First-principles data

Crystal; Symmetry; System; Theory; Lowest zone-centre optic mode frequency (negative when imaginary) [1/cm]
HfRhPtAu intermetallic; Pmmm; -; optB86b-vdW; 99.02
HgZn3Se4; R3m; -; DFT-r2SCAN; 23.63
K3NaMoWO8; P3m1; +1% uniaxial strain along [11-20], other dimensions held; DFT-r2SCAN; 13.91
Cs₂AcLaSe₄ (cesium actinium lanthanum selenide); P2/m; -; DFT-HSE06; 42.13